Formula; Space group; Method; Remark; Energy of formation [eV/atom]
TaNb; Fd-3m; r²SCAN; -; 0.00
TaHfC2; P4/nmm; HSE06; doubtful: it includes the strain energy of another functional's geometry; -0.91
TaRu2; Pnma; r²SCAN; -; -0.32
Fe4LuB; P6/mmm; r²SCAN; -; -0.19
Y2Mg; P4/mmm; MS-B86bl; -; -0.06
Ba3GeS5; P-43m; PBEsol+D3; -; -1.74
Ga3In4Sb3As4; R3m; r²SCAN; -; -0.28
NiMn2O6; C2/m; r2SCAN+U+rVV10; -; -1.39